crystal  symmetry  method  spin polarization at the Fermi level [%]
Ba2NiO4  I4/mmm  r²SCAN+U  100